Al4 S1 Se2 Te1 (space group P3m1) / CHGNet 0.3.0+D3(BJ) (machine-learned potential) / cell volume: 188.8 Å³ / number of formula units Z: 1
BaMg2Au2 (space group I4/mmm) / SCAN / volume of the unit cell: 246.2 Å³ / number of formula units Z: 2
ZnMnSi2O6 (space group C2/c) / r2SCAN+U / cell volume: 461.6 Å³ / number of formula units Z: 4
Mg3 S2 Se1 (space group P-3m1) / DFT (PBE) / volume of the unit cell: 112.8 Å³ / number of atoms in the cell: 6 / volume per atom: 18.80 Å³
Pb3 Si5 (space group Amm2) / PET-OMAD-S (machine-learned potential) / volume of the unit cell (Z = 2): 424.6 Å³
Co3 Mo1 (space group P-6m2) / DFT (r2SCAN) / cell volume V (4 atoms): 48.38 Å³
Ca1 Ni1 O6 Si2 (space group C2/c) / r2SCAN+U / volume of the unit cell (40 atoms): 437.2 Å³ / volume per atom: 10.93 Å³
In1 Pt2 (space group P6$_3$/mmc) / DFT (PBE) / volume of the conventional unit cell (Z = 2): 104.3 Å³
C1 Fe2 Si2 Y2 (space group C2/m) / DFT (LDA) / cell volume V: 203.7 Å³ / number of formula units Z: 2 / volume per atom: 14.55 Å³
Al1 Ga4 In5 P4 Sb6 (space group Cm) / DFT (PBEsol) / unit cell volume (40 atoms): 1114 Å³
Pt2Al3 (space group P-3m1) / r2SCAN+D3 / volume of the conventional unit cell (Z = 1): 78.60 Å³
EuScGe (space group I4/mmm) / DFT (r2SCAN) / unit cell volume: 307.7 Å³ / number of formula units Z: 4
Ir1 Mo3 Pt2 (space group P4/mmm) / DFT (r2SCAN) / conventional cell volume: 90.16 Å³ / number of formula units Z: 1
Au1 In3 Y1 (space group I4mm) / DFT (r2SCAN) / unit cell volume: 243.3 Å³ / number of atoms in the cell: 10
Mg2SSe (space group P3m1) / DFT (r2SCAN) / volume of the conventional unit cell: 97.78 Å³ / number of formula units Z: 1 / volume per atom: 24.45 Å³
Hf1 O6 Pb1 Sr1 Ti1 (space group Pmm2) / SevenNet-l3i5 (machine-learned potential) / unit cell volume (10 atoms): 136.4 Å³ / volume per atom: 13.64 Å³
Al2 Bi1 La1 O6 (space group Pc) / DFT (r2SCAN) / volume of the unit cell: 219.2 Å³ / number of atoms in the cell: 20 / volume per atom: 10.96 Å³
Pb2HfTiO6 (space group P4mm) / DFT (PBE) / cell volume: 138.4 Å³ / number of formula units Z: 1
Hf1 Mg1 Te4 Tl2 (space group P4/nbm) / DFT (r2SCAN) / unit cell volume: 546.0 Å³ / number of atoms in the cell: 16
Al1 As3 Ga1 In2 Sb1 (space group P1) / rev-vdW-DF2 / unit-cell volume: 223.9 Å³ / number of atoms in the cell: 8
Sb2 V3 (space group R-3m) / DFT (LDA) / unit-cell volume (hexagonal axes): 511.3 Å³ / number of atoms in the cell: 30 / volume per atom: 17.04 Å³
Ge3 Se8 Sr2 (space group C2/m) / PET-OMAD-S (machine-learned potential) / cell volume (Z = 2): 679.7 Å³
Br1 Cu1 H1 O1 (space group P-1) / r2SCAN+rVV10 / conventional cell volume (8 atoms): 118.0 Å³
Heusler TaRu$_2$Al / DFT (PBEsol) / conventional cell volume (Z = 4): 229.4 Å³